Calculations on monoclinic Ba$_2$LaZrO$_6$ [C2/m] with HSE06 yield an average volume per atom of 16.8 Å^3/atom.